Pd5AgAu2 in Cmmm
functional: r2SCAN
cell volume V (Z = 2): 252.9 Å³
volume per atom: 15.81 Å³

CuIn₂Sn₂ in No. 139
functional: PET-OMAD-S (machine-learned potential)
cell volume V (Z = 2): 227.2 Å³
volume per atom: 22.72 Å³

TiCrAlC in No. 187
functional: r2SCAN
cell volume V (Z = 2): 100.5 Å³
volume per atom: 12.56 Å³

LuHO in F-43m
functional: r2SCAN
cell volume V (12 atoms): 136.0 Å³

HgIn₂PbCl₄ in No. 12
functional: SOGGA
cell volume V (Z = 2): 441.8 Å³

trippkeite (copper(II) metaarsenite)
functional: r2SCANh
cell volume V (Z = 4): 414.4 Å³

HgZn4Se2Te3 in R3m
functional: PBEsol
cell volume V (hexagonal axes): 807.5 Å³
number of formula units Z: 3

Na2CaMgF6 in R3
functional: r2SCAN0
cell volume V (hexagonal axes): 386.1 Å³
number of atoms in the cell: 30

Y2Rh3Al in R-3m
functional: PBEsol
cell volume V (hexagonal axes): 312.6 Å³
number of atoms in the cell: 18

Ta₃Pb₃C₄Ge₂ in No. 25
functional: PET-OMAD-S (machine-learned potential)
cell volume V: 232.2 Å³
number of atoms in the cell: 12
volume per atom: 19.35 Å³

Heusler TiRu₂Sn
functional: r2SCAN
cell volume V: 244.4 Å³
number of formula units Z: 4

UCu₂Sn₂ in No. 129
functional: r2SCAN
cell volume V (Z = 2): 206.1 Å³
volume per atom: 20.61 Å³

Pb₁₁InSn₄Te₁₆ in No. 8
functional: HSEsol
cell volume V: 2080 Å³
number of formula units Z: 2

FrNa2F3 in I4/mmm
functional: r2SCAN
cell volume V: 213.1 Å³
number of atoms in the cell: 12

PdCoNiAuIn₆ in No. 6
functional: PBEsol
cell volume V (10 atoms): 189.4 Å³
volume per atom: 18.94 Å³

AgZn₆Al₅ in No. 12
functional: r2SCAN
cell volume V: 369.1 Å³
number of formula units Z: 2
volume per atom: 15.38 Å³

Ti4AlN3 in P63/mmc
functional: PBE
cell volume V (16 atoms): 182.2 Å³

Nb₂Mn in No. 139
functional: rMS-RPBEl
cell volume V (6 atoms): 93.23 Å³
volume per atom: 15.54 Å³

BaWNF₅ in No. 4
functional: HSEsol
cell volume V: 257.0 Å³
number of formula units Z: 2

CdSnSe2 in R-3m
functional: r2SCAN
cell volume V (hexagonal axes, 12 atoms): 302.5 Å³

Sr2ZrGeO6 in I4/m
functional: r2SCAN
cell volume V: 248.4 Å³
number of formula units Z: 2

Ba₃CuSb₂O₉ in No. 9
functional: r2SCAN+U
cell volume V: 843.0 Å³
number of atoms in the cell: 60
volume per atom: 14.05 Å³

Pb₈Cd₂SeS₅Te₄ in No. 8
functional: r2SCAN
cell volume V: 1149 Å³
number of formula units Z: 2
volume per atom: 28.74 Å³

orthorhombic Ca₃AsN
functional: r2SCAN
cell volume V: 425.8 Å³
number of atoms in the cell: 20